PaMnO₅ [C2/c, monoclinic] by r2SCAN => N(EF) with SOC 0.61 per eV per atom
Pt₉Y₂Ge [P4/mmm, tetragonal] by r2SCAN => N(EF) with SOC 0.58 per eV per atom
SnIn₂Pd₃Y₃ [Amm2, orthorhombic] by r2SCAN => N(EF) with SOC 0.51 per eV per atom
ScHfAs2 [R-3m] by r2SCAN => N(EF) with SOC 0.39 per eV per atom
Ir₄MnTi₃ [P4/mmm, tetragonal] by r2SCAN => N(EF) with SOC 0.71 per eV per atom, E_coh with spin-orbit coupling 6.15 eV/atom
Ir₂CoHf₃ [Cmmm, orthorhombic] by r2SCAN => N(EF) with SOC 0.43 per eV per atom, E_coh with spin-orbit coupling 6.73 eV/atom
Bi₂FeSc₈ [Immm, orthorhombic] by r2SCAN => N(EF) with SOC 0.74 per eV per atom
bcc Sn [Im-3m] by r2SCAN => N(EF) with SOC 0.56 per eV per atom
NiPtP [P21/m] by r2SCAN => N(EF) with SOC 0.43 per eV per atom, E_coh with spin-orbit coupling 4.79 eV/atom
Al₈TaSc₃ [R3m, rhombohedral] by r2SCAN => N(EF) with SOC 0.38 per eV per atom, E_coh with spin-orbit coupling 4.48 eV/atom
PtRhLaP₂ [P4/nmm, tetragonal] by r2SCAN => N(EF) with SOC 0.40 per eV per atom, E_coh with spin-orbit coupling 5.38 eV/atom
NiAs-type CrTe by r2SCAN => N(EF) with SOC 0.38 per eV per atom
PtSrSi₂ [R-3m, rhombohedral] by r2SCAN => N(EF) with SOC 0.27 per eV per atom
SnIn₅Sc₆ [Immm, orthorhombic] by r2SCAN => N(EF) with SOC 0.56 per eV per atom
Ag₅PtSc₆ [Immm, orthorhombic] by r2SCAN => N(EF) with SOC 0.67 per eV per atom
Ba11Cd8Bi14 [C2/m] by r2SCAN+rVV10 => N(EF) with SOC 0.08 per eV per atom